DFT results

revPBE run on orthorhombic perovskite lanthanum scandium oxide finished: conventional cell volume (20 atoms) = 276.0 Å³
r2SCAN+rVV10 run on orthorhombic niobium dioxide bromide (Pmn21) finished: volume of the unit cell = 165.2 Å³, number of formula units Z = 2
r2SCAN run on tetragonal Y5Pd2Bi (I4/mcm) finished: volume of the unit cell = 841.3 Å³, number of formula units Z = 4
SevenNet-0 (machine-learned potential) run on orthorhombic InGaPSb (P2221) finished: unit-cell volume (8 atoms) = 224.7 Å³